{"formula": "As1 S1 Th1", "sg": "P4/nmm, No. 129", "xc": "r2SCAN meta-GGA", "E above hull [meV atom⁻¹]": 29, "cohesive energy Ec [eV/atom]": 5.68, "electronic density of states at the Fermi level N(EF) [per eV per atom]": 0.34, "Sommerfeld parameter γ from the bare DOS at EF [mJ/(mol K²)]": 2.40, "ρ [g/cc]": 8.31, "E_form (SOC) [eV/atom]": -1.754}
{"formula": "ScCoIr2Ga4", "sg": "R-3m", "xc": "r2SCAN meta-GGA", "E above hull [meV atom⁻¹]": 104, "cohesive energy Ec [eV/atom]": 4.79, "electronic density of states at the Fermi level N(EF) [per eV per atom]": 0.48, "Sommerfeld parameter γ from the bare DOS at EF [mJ/(mol K²)]": 9.12, "ρ [g/cc]": 10.67, "E_form (SOC) [eV/atom]": -0.488}
{"formula": "Cu8 Sc3", "sg": "C2/m, No. 12", "xc": "r2SCAN meta-GGA", "E above hull [meV atom⁻¹]": 72, "cohesive energy Ec [eV/atom]": 4.09, "electronic density of states at the Fermi level N(EF) [per eV per atom]": 0.45, "Sommerfeld parameter γ from the bare DOS at EF [mJ/(mol K²)]": 11.7, "ρ [g/cc]": 6.88}
{"formula": "VS2", "sg": "P63/mmc", "xc": "r2SCAN+rVV10", "E above hull [meV atom⁻¹]": 22, "cohesive energy Ec [eV/atom]": 4.74, "electronic density of states at the Fermi level N(EF) [per eV per atom]": 0.24, "Sommerfeld parameter γ from the bare DOS at EF [mJ/(mol K²)]": 1.74, "ρ [g/cc]": 3.65}
{"formula": "Co1 Ru2 Ta1", "sg": "P4/mmm, No. 123", "xc": "r2SCAN meta-GGA", "E above hull [meV atom⁻¹]": 98, "cohesive energy Ec [eV/atom]": 6.49, "electronic density of states at the Fermi level N(EF) [per eV per atom]": 0.92, "Sommerfeld parameter γ from the bare DOS at EF [mJ/(mol K²)]": 8.64, "ρ [g/cc]": 13.3, "E_form (SOC) [eV/atom]": -0.173}
{"formula": "Sc1 Y1 Zr1", "sg": "C2/m, No. 12", "xc": "r2SCAN meta-GGA", "E above hull [meV atom⁻¹]": 107, "cohesive energy Ec [eV/atom]": 4.51, "electronic density of states at the Fermi level N(EF) [per eV per atom]": 1.11, "Sommerfeld parameter γ from the bare DOS at EF [mJ/(mol K²)]": 7.83, "ρ [g/cc]": 4.66}
{"formula": "Y4AgZn3", "sg": "R-3m", "xc": "r2SCAN meta-GGA", "E above hull [meV atom⁻¹]": 4, "cohesive energy Ec [eV/atom]": 3.34, "electronic density of states at the Fermi level N(EF) [per eV per atom]": 0.76, "Sommerfeld parameter γ from the bare DOS at EF [mJ/(mol K²)]": 14.32, "ρ [g/cc]": 5.97}
{"formula": "Au2 Ba8 Pt1 Zn1", "sg": "P2/m, No. 10", "xc": "r2SCAN meta-GGA", "E above hull [meV atom⁻¹]": 31, "cohesive energy Ec [eV/atom]": 3.00, "electronic density of states at the Fermi level N(EF) [per eV per atom]": 0.79, "Sommerfeld parameter γ from the bare DOS at EF [mJ/(mol K²)]": 22.4, "ρ [g/cc]": 4.96, "E_form (SOC) [eV/atom]": -0.460}
{"formula": "Ir2 Li1 Ta1", "sg": "Fm-3m, No. 225", "xc": "r2SCAN meta-GGA", "E above hull [meV atom⁻¹]": 0.0, "cohesive energy Ec [eV/atom]": 6.62, "electronic density of states at the Fermi level N(EF) [per eV per atom]": 0.05, "Sommerfeld parameter γ from the bare DOS at EF [mJ/(mol K²)]": 0.52, "ρ [g/cc]": 16.62, "E_form (SOC) [eV/atom]": -0.674}
{"formula": "Ag3 F7 Sc1", "sg": "Cm, No. 8", "xc": "r2SCAN meta-GGA", "E above hull [meV atom⁻¹]": 43, "cohesive energy Ec [eV/atom]": 4.01, "electronic density of states at the Fermi level N(EF) [per eV per atom]": 0.54, "Sommerfeld parameter γ from the bare DOS at EF [mJ/(mol K²)]": 13.9, "ρ [g/cc]": 5.39}
{"formula": "Mg3 Y5", "sg": "P4/mmm, No. 123", "xc": "r2SCAN meta-GGA", "E above hull [meV atom⁻¹]": 9, "cohesive energy Ec [eV/atom]": 3.29, "electronic density of states at the Fermi level N(EF) [per eV per atom]": 0.87, "Sommerfeld parameter γ from the bare DOS at EF [mJ/(mol K²)]": 16.32, "ρ [g/cc]": 3.65}
{"formula": "Al1 Pd2 Pt5", "sg": "Pbam, No. 55", "xc": "r2SCAN meta-GGA", "E above hull [meV atom⁻¹]": 27, "cohesive energy Ec [eV/atom]": 5.39, "electronic density of states at the Fermi level N(EF) [per eV per atom]": 1.14, "Sommerfeld parameter γ from the bare DOS at EF [mJ/(mol K²)]": 21.44, "ρ [g/cc]": 16.91, "E_form (SOC) [eV/atom]": -0.358}
{"formula": "Ba1 La1 Mg17", "sg": "R3m, No. 160", "xc": "r2SCAN meta-GGA", "E above hull [meV atom⁻¹]": 3, "cohesive energy Ec [eV/atom]": 1.92, "electronic density of states at the Fermi level N(EF) [per eV per atom]": 0.48, "Sommerfeld parameter γ from the bare DOS at EF [mJ/(mol K²)]": 21.7, "ρ [g/cc]": 2.35}
{"formula": "Ag4 F7 Zn1", "sg": "C2/m, No. 12", "xc": "r2SCAN meta-GGA", "E above hull [meV atom⁻¹]": 47, "cohesive energy Ec [eV/atom]": 3.11, "electronic density of states at the Fermi level N(EF) [per eV per atom]": 0.39, "Sommerfeld parameter γ from the bare DOS at EF [mJ/(mol K²)]": 11.2, "ρ [g/cc]": 6.53}
{"formula": "B4 Ti1 Y1", "sg": "P6/mmm, No. 191", "xc": "r2SCAN meta-GGA", "E above hull [meV atom⁻¹]": 28, "cohesive energy Ec [eV/atom]": 6.44, "electronic density of states at the Fermi level N(EF) [per eV per atom]": 0.24, "Sommerfeld parameter γ from the bare DOS at EF [mJ/(mol K²)]": 3.42, "ρ [g/cc]": 4.90}
{"formula": "Ag3 Au1 Hf4", "sg": "P4mm, No. 99", "xc": "r2SCAN meta-GGA", "E above hull [meV atom⁻¹]": 0.0, "cohesive energy Ec [eV/atom]": 4.92, "electronic density of states at the Fermi level N(EF) [per eV per atom]": 0.50, "Sommerfeld parameter γ from the bare DOS at EF [mJ/(mol K²)]": 9.44, "ρ [g/cc]": 13.29, "E_form (SOC) [eV/atom]": -0.243}
{"formula": "Cd1 Lu3 N1", "sg": "Pm-3m, No. 221", "xc": "r2SCAN meta-GGA", "E above hull [meV atom⁻¹]": 0.0, "cohesive energy Ec [eV/atom]": 4.77, "electronic density of states at the Fermi level N(EF) [per eV per atom]": 0.14, "Sommerfeld parameter γ from the bare DOS at EF [mJ/(mol K²)]": 1.65, "ρ [g/cc]": 10.62}
{"formula": "La1 Ni5 P2", "sg": "Immm, No. 71", "xc": "r2SCAN meta-GGA", "E above hull [meV atom⁻¹]": 23, "cohesive energy Ec [eV/atom]": 4.95, "electronic density of states at the Fermi level N(EF) [per eV per atom]": 0.71, "Sommerfeld parameter γ from the bare DOS at EF [mJ/(mol K²)]": 13.44, "ρ [g/cc]": 7.59}
{"formula": "Ba4 Zn1", "sg": "I4/mmm, No. 139", "xc": "r2SCAN meta-GGA", "E above hull [meV atom⁻¹]": 7, "cohesive energy Ec [eV/atom]": 2.01, "electronic density of states at the Fermi level N(EF) [per eV per atom]": 0.97, "Sommerfeld parameter γ from the bare DOS at EF [mJ/(mol K²)]": 11.40, "ρ [g/cc]": 3.89}
{"formula": "Sc3CoGa5", "sg": "P-62m", "xc": "r2SCAN meta-GGA", "E above hull [meV atom⁻¹]": 0.0, "cohesive energy Ec [eV/atom]": 4.10, "electronic density of states at the Fermi level N(EF) [per eV per atom]": 0.32, "Sommerfeld parameter γ from the bare DOS at EF [mJ/(mol K²)]": 6.66, "ρ [g/cc]": 6.00}
{"formula": "C1 La2 P1", "sg": "P1, No. 1", "xc": "r2SCAN meta-GGA", "E above hull [meV atom⁻¹]": 8, "cohesive energy Ec [eV/atom]": 5.76, "electronic density of states at the Fermi level N(EF) [per eV per atom]": 0.36, "Sommerfeld parameter γ from the bare DOS at EF [mJ/(mol K²)]": 3.44, "ρ [g/cc]": 5.86}
{"formula": "Ge1 Pd9 Zr2", "sg": "P4/mmm, No. 123", "xc": "r2SCAN meta-GGA", "E above hull [meV atom⁻¹]": 34, "cohesive energy Ec [eV/atom]": 5.03, "electronic density of states at the Fermi level N(EF) [per eV per atom]": 0.20, "Sommerfeld parameter γ from the bare DOS at EF [mJ/(mol K²)]": 5.5, "ρ [g/cc]": 10.76}
{"formula": "La3CoO7", "sg": "Cmcm", "xc": "r2SCAN+U", "E above hull [meV atom⁻¹]": 124, "electronic density of states at the Fermi level N(EF) [per eV per atom]": 0.20, "Sommerfeld parameter γ from the bare DOS at EF [mJ/(mol K²)]": 5.2, "ρ [g/cc]": 6.37}
{"formula": "Mo5 Nb6 Pt1", "sg": "Immm, No. 71", "xc": "r2SCAN meta-GGA", "E above hull [meV atom⁻¹]": 4, "cohesive energy Ec [eV/atom]": 6.27, "electronic density of states at the Fermi level N(EF) [per eV per atom]": 0.47, "Sommerfeld parameter γ from the bare DOS at EF [mJ/(mol K²)]": 13.3, "ρ [g/cc]": 10.24, "E_form (SOC) [eV/atom]": -0.233}
{"formula": "kappa-phase Hf9Mo4B", "xc": "r2SCAN meta-GGA", "E above hull [meV atom⁻¹]": 0.0, "cohesive energy Ec [eV/atom]": 6.33, "electronic density of states at the Fermi level N(EF) [per eV per atom]": 0.57, "Sommerfeld parameter γ from the bare DOS at EF [mJ/(mol K²)]": 18.9, "ρ [g/cc]": 12.41, "E_form (SOC) [eV/atom]": -0.196}
{"formula": "TiNbMnCo", "sg": "F-43m", "xc": "r2SCAN meta-GGA", "E above hull [meV atom⁻¹]": 75, "cohesive energy Ec [eV/atom]": 4.92, "electronic density of states at the Fermi level N(EF) [per eV per atom]": 0.53, "Sommerfeld parameter γ from the bare DOS at EF [mJ/(mol K²)]": 4.96, "ρ [g/cc]": 7.69}
{"formula": "Ag1 Au1 Cu2", "sg": "P4/mmm, No. 123", "xc": "r2SCAN meta-GGA", "E above hull [meV atom⁻¹]": 59, "cohesive energy Ec [eV/atom]": 3.51, "electronic density of states at the Fermi level N(EF) [per eV per atom]": 0.27, "Sommerfeld parameter γ from the bare DOS at EF [mJ/(mol K²)]": 2.56, "ρ [g/cc]": 12.41, "E_form (SOC) [eV/atom]": 0.003}
{"formula": "As1 Ca2 Pd8", "sg": "Amm2, No. 38", "xc": "r2SCAN meta-GGA", "E above hull [meV atom⁻¹]": 40, "cohesive energy Ec [eV/atom]": 4.17, "electronic density of states at the Fermi level N(EF) [per eV per atom]": 0.50, "Sommerfeld parameter γ from the bare DOS at EF [mJ/(mol K²)]": 12.9, "ρ [g/cc]": 8.27}
{"formula": "Au1 Zn3 Zr4", "sg": "Pmm2, No. 25", "xc": "r2SCAN meta-GGA", "E above hull [meV atom⁻¹]": 51, "cohesive energy Ec [eV/atom]": 4.17, "electronic density of states at the Fermi level N(EF) [per eV per atom]": 0.83, "Sommerfeld parameter γ from the bare DOS at EF [mJ/(mol K²)]": 15.60, "ρ [g/cc]": 8.20, "E_form (SOC) [eV/atom]": -0.356}
{"formula": "Au1 Ba2 Ge1", "sg": "Cmcm, No. 63", "xc": "r2SCAN meta-GGA", "E above hull [meV atom⁻¹]": 53, "cohesive energy Ec [eV/atom]": 3.54, "electronic density of states at the Fermi level N(EF) [per eV per atom]": 0.56, "Sommerfeld parameter γ from the bare DOS at EF [mJ/(mol K²)]": 5.28, "ρ [g/cc]": 6.33, "E_form (SOC) [eV/atom]": -0.694}
{"formula": "Fe3 Hf2 Mn1", "sg": "R-3m, No. 166", "xc": "r2SCAN meta-GGA", "E above hull [meV atom⁻¹]": 14, "cohesive energy Ec [eV/atom]": 5.22, "electronic density of states at the Fermi level N(EF) [per eV per atom]": 0.37, "Sommerfeld parameter γ from the bare DOS at EF [mJ/(mol K²)]": 5.22, "ρ [g/cc]": 10.97, "E_form (SOC) [eV/atom]": -0.230}
{"formula": "Co1 Ge1 La1 Si1", "sg": "P21/m, No. 11", "xc": "r2SCAN meta-GGA", "E above hull [meV atom⁻¹]": 5, "cohesive energy Ec [eV/atom]": 5.01, "electronic density of states at the Fermi level N(EF) [per eV per atom]": 0.44, "Sommerfeld parameter γ from the bare DOS at EF [mJ/(mol K²)]": 4.16, "ρ [g/cc]": 6.70}